Calculated properties

* ilmenite LiNbO3, (0001)-oriented surface, 18.9 Å thin film: HSE06@PBE surface ionisation energy 7.91 eV
* ScZnInO4 (space group R3m), neutral missing Sc atom (V_Sc), 28 atoms per supercell: HSE06 hybrid DFT computed largest energy gap near the Fermi level 2.285 eV, computed occupied-unoccupied gap 0.137 eV, cell spin magnetic moment 3 μB, maximum site-projected spin moment 0.360 μB
* layered perovskite Li2La2Ti3O10: r²SCAN+rVV10 modulus of rigidity (G) 81 GPa, E 201 GPa
* InGaAl4P4As2 (space group C2): r2SCAN meta-GGA static εr 10.7
* ordered La3In0.5Ga0.5 (space group P4/mmm): r²SCAN+rVV10 enthalpy of formation -0.36 eV per atom
* wurtzite ZnS (space group P6_3mc), +0.5% uniaxial deformation along [0001]: HSE06@PBE computed band gap 3.45 eV [expt.: unstrained ZnS (2H, P63mc): band gap = 3.91 eV (2 K, gap at Gamma)]
* YPdZn (space group P-62m): r2SCAN meta-GGA modulus of rigidity (G) 27 GPa, E 73 GPa
* Li2GeTe2 (space group Pmn2_1), gap: HSE06, wavelength: 1550, thickness: 500: r²SCAN+rVV10 with independent particles and HSE06's gap, at long wavelengths zero-frequency IPA refractive index n(0) 3.89, long-wavelength birefringence in the independent-particle approximation 0.979
* KGaGe2Se6 (space group P1): r2SCAN meta-GGA mass density 4.30 g cm⁻³, decomposition energy (negative if stable) -8 meV per atom, atomisation energy per atom 3.33 eV per atom
* Hg2GeSe4 (space group I-4): r2SCAN meta-GGA hole effective mass in the heaviest direction 0.77 m_e, energy separation to the next band at the valence band maximum 0.00 eV, smallest vertical gap to the next band up among states near the conduction band edge 1.59 eV, smallest energy separation to the next band among states near the valence band maximum 0.00 eV, energy separation between the CBM and the opposite-spin conduction band edge 0.00 eV, energy separation between the VBM and the opposite-spin valence band edge 0.00 eV
* AgBiTe2 (space group R-3m): r²SCAN+rVV10 bulk elastic modulus 56 GPa
* TlWCl6 (space group I-4m2): r2SCAN meta-GGA mass density 4.16 g cm⁻³, decomposition energy (negative if stable) 0 meV per atom, atomisation energy per atom 3.35 eV per atom